DFT results

At the HSE level, Y2Ti3O7S2 (Amm2) shows a magnetic moment of 0.00 μB/formula unit. According to r2SCAN+rVV10, Ca9(HTe)(OH)17 (Cm, No. 8) has a magnetic moment of 0.00 μB/formula unit. According to r²SCAN, Zr5Sb3O (P6_3/mcm, No. 193) has a magnetic moment of 0.00 μB/formula unit. According to r2SCAN+U, Li2Ni2TeO6 (C2, No. 5) has a magnetic moment of 0.00 μB/formula unit. According to HISS, NiGeF6 (R-3, No. 148) (remark: other calculations of this phase find no net moment) has a magnetic moment of 2.0 μB/formula unit. At the r2SCAN+rVV10 level, Fe(OH)3 (Cc, No. 9) shows a magnetic moment of 0.00 μB/formula unit. At the WC level, MnRh2In (P4/mmm, No. 123) shows a magnetic moment of 4.35 μB/formula unit. At the r²SCAN level, ScMn3FeIr5 (I4_1md, No. 109) shows a magnetic moment of 0.00 μB/formula unit.